Calculated properties

formula; space group; case; functional; remark; result
titanite-type CaAlSiO4F; -; F vacancy, in the growth regime where the defect forms most readily; r2SCAN with HSE06 band edges; -; "defect formation energy of the +1 charge state for E_F at the valence band edge -2.34 eV; defect formation energy of the 0 charge state for E_F at the valence band edge 2.03 eV; defect formation energy of the -1 charge state for E_F at the valence band edge 7.21 eV"
β-silver vanadium trioxide; Cm; Ag-site Sr, 2a site at x = 0.3, y = 0, z = 0.91, in equilibrium with the competing phases the host would decompose into; r2SCAN with HSE06 band edges; further charges may be stable; "defect formation energy of the +1 charge state for E_F at the valence band edge -0.63 eV; defect formation energy of the 0 charge state for E_F at the valence band edge 1.82 eV"
AgCuO2; C2/m; O-site N, chemical potentials set by the host's decomposition products; r2SCAN with HSE06 band edges; further charges may be stable; "defect formation energy of the +1 charge state for E_F at the valence band edge 4.49 eV; defect formation energy of the -1 charge state for E_F at the valence band edge 4.71 eV"
Mg2CdZnSe4; I-42m; Al on Zn's site, in the growth that favours it most; r2SCAN+rVV10 with HSE06 band edges; -; "defect formation energy of the +1 charge state for E_F at the valence band edge -1.83 eV; defect formation energy of the 0 charge state for E_F at the valence band edge 0.84 eV"
K3MnCrO8; R3m; H interstitial defect, chemical potentials set by the host's decomposition products; r2SCAN with HSE06 band edges; "further charges may be stable; Its formation energy is below zero at every Fermi level, so either the crystal takes up this defect in bulk, or a competing phase that would limit it isn't listed"; "defect formation energy of the +1 charge state for E_F at the valence band edge -1.04 eV; defect formation energy of the 0 charge state for E_F at the valence band edge -0.26 eV"
Mg5CdS6; C2/m; Cd on the S site, 4i site at (0.24, 0, 0.76), under the growth conditions most favorable for the defect; r2SCAN with HSE06 band edges; further charges may be stable; defect formation energy of the +2 charge state for E_F at the valence band edge -0.47 eV
Mg2GeS4; Pnma; Al on Mg's site, site 4a at 0 0 0, in the growth that favours it most; r2SCAN with HSE06 band edges; -; "defect formation energy of the +1 charge state for E_F at the valence band edge -1.52 eV; defect formation energy of the -1 charge state for E_F at the valence band edge 4.32 eV"
Sb4(P2Se6)3; P21/c; Se-site N, Wyckoff position 4e (0.13, 0.15, 0.06), at the chemical potential limit most favorable to the defect; r2SCAN+rVV10 with HSE06 band edges; further charges may be stable; "defect formation energy of the 0 charge state for E_F at the valence band edge 2.60 eV; defect formation energy of the -1 charge state for E_F at the valence band edge 2.84 eV"